Computed values

Pb4Se3S (Pm-3m, no. 221) was studied in WC (remark: doubtful: it includes the strain energy of another functional's geometry), where its enthalpy of mixing ΔH_mix from the Fm-3m end members PbSe and PbS equals 9.564 meV/atom.